- Mg3HgTe4 (space group P-43m), interstitial P: r2SCAN+rVV10, against HSE06's band edges E_A − E_V 1.28 eV
- InGa4Sb5 (space group R3m), Cu on In's site: r2SCAN+rVV10, against HSE06's band edges E_A − E_V 0.07 eV, depth of the defect's deepest level from the nearer band edge 0.07 eV
- AgCd2AlTe4 (space group I-42m), Cd on Al's site: r2SCAN+rVV10, against HSE06's band edges E_A − E_V 0.09 eV, depth of the defect's deepest level from the nearer band edge 0.09 eV
- AgIn3As2Te2 (space group P-4m2), interstitial O: r2SCAN+rVV10, against HSE06's band edges E_A − E_V 0.38 eV, depth of the defect's deepest level from the nearer band edge 0.03 eV
- CuZn2GaTe4 (space group I-42m), substitutional Pd on the Ga site: r2SCAN, against HSE06's band edges E_A − E_V 0.60 eV, depth of the defect's deepest level from the nearer band edge 0.60 eV
- In2SbAs (space group P-4m2), Mg on In's site: a hydrogen-like model (on r2SCAN+rVV10's band mass) (remark: a hydrogen-like estimate) E_A − E_V 0.04 eV, depth of the defect's deepest level from the nearer band edge 0.04 eV
- ZnBe2Te3 (space group Cmc2_1), substitutional Sb on the Te site: r2SCAN+rVV10, against HSE06's band edges E_A − E_V 0.46 eV, depth of the defect's deepest level from the nearer band edge 0.46 eV
- ZnBeS2 (space group Pna21), P on S's site: r2SCAN, against HSE06's band edges E_A − E_V 1.23 eV, depth of the defect's deepest level from the nearer band edge 1.23 eV, acceptor-related emission peak energy 2.98 eV, defect capture barrier E_b (classical) 4.87 eV